Simulation summary

Q: What does PET-OMAD-S (machine-learned potential) give for YZnSn (space group P6$_3$/mmc, hexagonal)?
A: The volume is 21.8 Å³ per atom.

Q: What does DFT-r2SCAN give for a (11$\bar{2}$1)-oriented DyNiAl surface (space group P$\bar{6}$2m, hexagonal)?
A: The adsorption energy of whole CH4 in r2SCAN is -0.24 eV.

Q: What does MACE-MPA-0 (machine-learned potential) give for TiCoPtRu (space group Pmmm, orthorhombic)?
A: The volume is 13.8 Å³ per atom.

Task: estimate the r2SCAN+rVV10 result for CdSn$_5$Te$_6$ (space group P3m1, trigonal).
Answer: calculated least direct gap 0.53 eV

Q: What does r2SCAN+D4 give for SbNH$_3$Cl$_5$ (space group P1, triclinic)?
A: The volume is 21.8 Å³ per atom.

Q: What does an optimally tuned hybrid (PBE-based, with a spin-orbit correction) give for Cs$_2$TlSb$_3$O$_6$ (space group C2, monoclinic)?
A: The calculated excess of the least direct gap over the band gap, by the optimally tuned hybrid is 0.24 eV.

Q: What does r2SCAN, from the optical spectrum give for Hf$_2$Si (space group I4/mcm, tetragonal)?
A: The plasma energy of the free electrons is 3.61 eV.

Task: estimate the DFT-r2SCAN result for Na$_3$Fe$_4$O$_8$ (space group C2/m, monoclinic) (remark: the magnetic order is undecided).
Answer: largest atomic moment 3.90 μB, magnetisation 0.00 T and lead of parallel spins over the best other order -65.5 meV per magnetic atom